Computed values

B<sub>3</sub>ON<sub>2</sub>H in Cm, #8; r2SCAN+rVV10; formation energy -1.37 eV/atom
CdInGaTe<sub>2</sub>Se<sub>2</sub> in C2, #5; r2SCAN+rVV10; formation energy -0.58 eV/atom
Sc<sub>4</sub>AuSiN in Cmcm, #63; r²SCAN; formation energy -1.11 eV/atom
VCo<sub>3</sub>Zn<sub>2</sub> in Cmmm, #65; r²SCAN; formation energy -0.09 eV/atom
C14 HfAl2 in P63/mmc; r²SCAN; formation energy -0.52 eV/atom
Li<sub>5</sub>C<sub>16</sub>F<sub>3</sub> in P321, #150; r²SCAN; formation energy -0.78 eV/atom
CaInF5 in C2/c; r²SCAN; formation energy -3.39 eV/atom
Mg<sub>8</sub>Mn in I4/mmm, #139; r²SCAN; formation energy 0.05 eV/atom
Rh2AgZn3 in P4/mmm; DFT-LDA; formation energy -0.34 eV/atom
Rb4NaLiB2P4 in Cm; r2SCAN+rVV10; formation energy -0.54 eV/atom
V<sub>6</sub>MoMn in Cmmm, #65; SevenNet-0 (machine-learned potential); formation energy -0.09 eV/atom
CuAg<sub>2</sub> in I4/mmm, #139; r²SCAN; formation energy 0.04 eV/atom
FeCo<sub>4</sub>Pd in P3m1, #156; HSE; formation energy -0.17 eV/atom
MgTiPt6 in P4/mmm; SevenNet-0 (machine-learned potential); formation energy -0.75 eV/atom
C<sub>6</sub>H<sub>13</sub>ClN<sub>2</sub> in Cmc2<sub>1</sub>, #36; r2SCAN+rVV10; formation energy -0.19 eV/atom
Ag<sub>2</sub>VI<sub>3</sub>O<sub>11</sub> in Pbca, #61; PBE0; formation energy -0.63 eV/atom
double perovskite Ba<sub>2</sub>ZnWO<sub>6</sub>; SCAN; formation energy -2.70 eV/atom
Ca2Ge0.875Si0.125O4 in Pnma, random alloy; r²SCAN; formation energy -2.87 eV/atom
Cu<sub>4</sub>Si in I4/m, #87; GGA-PBEsol; formation energy -0.09 eV/atom
NaGdBi in I4/mmm; r2SCAN+rVV10; formation energy -0.58 eV/atom
Cs<sub>2</sub>CdBr in Cmcm, #63; optB88-vdW; formation energy -1.09 eV/atom
InAlF<sub>6</sub> in Fm-3m, #225; r²SCAN; formation energy -3.32 eV/atom
Ge4SeTe3 in Pmc21; TM (remark: doubtful: it includes the strain energy of another functional's geometry); formation energy -0.09 eV/atom
monoclinic Al<sub>2</sub>Mo<sub>3</sub>O<sub>12</sub>; RPBE; formation energy -2.21 eV/atom
Ta<sub>2</sub>WNb<sub>2</sub> in I4mm, #107; HSE (remark: doubtful: it includes the strain energy of another functional's geometry); formation energy -0.02 eV/atom
Ti<sub>2</sub>TaVGe<sub>2</sub> in Immm, #71; HSE; formation energy -0.64 eV/atom
Au2TeSe in Cmc21; HSE (remark: doubtful: it relaxed to a cell whose proportions differ from the given one's by over 8%); formation energy 0.04 eV/atom
CsSm<sub>2</sub>AgS<sub>4</sub> in Cmcm, #63; r2SCAN+rVV10; formation energy -1.86 eV/atom
ScMg2Co in P4mm; r²SCAN; formation energy -0.07 eV/atom
Ag<sub>4</sub>CdGe<sub>2</sub>S<sub>7</sub> in Cc, #9; r2SCAN+rVV10; formation energy -0.37 eV/atom
Bi<sub>2</sub>MnSnS<sub>6</sub> in Pmn2<sub>1</sub>, #31; r2SCAN+rVV10; formation energy -0.58 eV/atom
ZrSi<sub>5</sub>C<sub>4</sub>Ge<sub>2</sub> in P3m1, #156; MS1; formation energy 0.21 eV/atom